Simulation summary

At the PBE+D3(BJ) level, TaSTe (R3m) shows a volume of the conventional unit cell (hexagonal axes) of 197.4 Å³, a number of formula units Z of 3 and a volume per atom of 21.94 Å³.

At the r2SCAN level, CdIn2 (I4/mmm) shows a volume of the conventional unit cell (Z = 2) of 148.8 Å³.

According to PBE+D3(BJ), PtTaSe4 (P2/m) has a volume of the conventional unit cell of 130.4 Å³ and a number of atoms in the cell of 6.

According to r2SCAN, Zn11AuY (C2/m) has a volume of the conventional unit cell (Z = 2) of 403.0 Å³ and a volume per atom of 15.50 Å³.